Calculated properties

Hf3SbN (space group Pm-3m) was studied in r²SCAN+rVV10, where its conventional cell volume (5 atoms) equals 87.47 Å³ and its volume per atom equals 17.49 Å³. Within GFN1-xTB (tight binding), B$_{2}$NAs (space group Cmm2) (remark: doubtful: it relaxed to a cell whose proportions differ from the given one's by over 8%) is found to have a unit-cell volume of 106.6 Å³ and a number of formula units Z of 2. rhombohedral Y₂AsBr₂ (space group R3̄m) was studied in LDA, where its cell volume V (hexagonal axes, 15 atoms) equals 392.1 Å³. Within r²SCAN+D3(BJ)-ATM, monoclinic Cu$_{2}$SiS$_{3}$ (space group Cc) is found to have a cell volume V of 413.0 Å³, a number of atoms in the cell of 24 and a volume per atom of 17.21 Å³. Ba2CdH6 (space group P-3m1) was studied in HSE06, where its volume of the conventional unit cell (Z = 1) equals 130.9 Å³. Within r2SCAN, LaAcPtGe (space group Amm2) is found to have a volume of the conventional unit cell (8 atoms) of 222.8 Å³. SrYSb (space group I4/mmm) was studied in r²SCAN+rVV10, where its conventional cell volume equals 397.7 Å³ and its number of atoms in the cell equals 12. K$_{2}$PdC$_{2}$ (space group P$\bar{3}$m1) was studied in MACE-MPA-0 (machine-learned potential), where its cell volume V equals 121.6 Å³ and its number of atoms in the cell equals 5. Within r2SCAN, NdFe4P12 (space group Im-3) is found to have a volume of the unit cell of 472.3 Å³, a number of formula units Z of 2 and a volume per atom of 13.89 Å³. Within r²SCAN+rVV10, Rb$_{3}$SbSe$_{3}$ (space group P2$_{1}$3) is found to have a cell volume of 1029 Å³, a number of atoms in the cell of 28 and a volume per atom of 36.74 Å³. orthorhombic SiSe$_{2}$ was studied in rVV10, where its volume of the unit cell equals 338.6 Å³ and its number of formula units Z equals 4. Within r2SCAN, AgCu$_{2}$O$_{4}$ (space group P2$_{1}$/c) is found to have a unit cell volume of 161.7 Å³ and a number of atoms in the cell of 14. CoAg3 (space group Pm-3m) was studied in PET-OMat-S (machine-learned potential), where its cell volume equals 65.61 Å³, its number of atoms in the cell equals 4 and its volume per atom equals 16.40 Å³. Within PBEsol, SnGeSeTe (space group Pmmm) is found to have a cell volume V (8 atoms) of 210.3 Å³ and a volume per atom of 26.29 Å³. Mg$_{3}$CaO$_{4}$ (space group Cmmm) was studied in PBEsol+D3(BJ), where its unit cell volume (Z = 2) equals 162.9 Å³. Within GFN1-xTB (tight binding), AlIn$_{2}$GaN$_{4}$ (space group P$\bar{4}$2m) is found to have a cell volume V (8 atoms) of 117.4 Å³. Within HSE12s, Ca6InGaO2 (space group Fm-3m) is found to have a volume of the conventional unit cell of 903.6 Å³, a number of formula units Z of 4 and a volume per atom of 22.59 Å³. Within WC, In3Ga2P2As3 (space group R3m) is found to have a cell volume V (hexagonal axes) of 763.3 Å³, a number of formula units Z of 3 and a volume per atom of 25.44 Å³. HfCr2 (space group Fd-3m) was studied in PBEsol, where its cell volume (Z = 8) equals 343.8 Å³. SrSiTaVO$_{8}$ (space group P3) was studied in mBEEF, where its unit cell volume equals 170.8 Å³ and its number of atoms in the cell equals 12. CuZn (space group R$\bar{3}$m) was studied in SevenNet-l3i5 (machine-learned potential), where its conventional cell volume (hexagonal axes) equals 79.42 Å³ and its number of atoms in the cell equals 6. Ti$_{2}$Pt$_{3}$Cu$_{3}$ (space group R32) was studied in EAM (force field), where its unit cell volume (hexagonal axes) equals 337.2 Å³, its number of formula units Z equals 3 and its volume per atom equals 14.05 Å³. Within PBE, WVO$_{4}$ (space group P2$_{1}$/c) is found to have a volume of the conventional unit cell of 132.3 Å³ and a number of atoms in the cell of 12. Bi$_{2}$Nb$_{10}$O$_{7}$ (space group I4/mmm) was studied in r2SCAN, where its unit cell volume equals 563.2 Å³ and its number of atoms in the cell equals 38.